MoC₄O₄F₆ [P1̄] | r²SCAN+U+rVV10 | conventional cell volume: 379.8 Å³ | number of formula units Z: 2
ZnIr₃Sc₂ [P3̄m1] | r²SCAN+SOC | unit cell volume (Z = 1): 92.87 Å³ | volume per atom: 15.48 Å³
Al3In2As5 [Imm2] | r²SCAN+rVV10 | cell volume V (20 atoms): 494.1 Å³ | volume per atom: 24.70 Å³
Mo₁₂TiZr₅O₄₇Se [P1] | r²SCAN+rVV10 | unit cell volume (66 atoms): 1028 Å³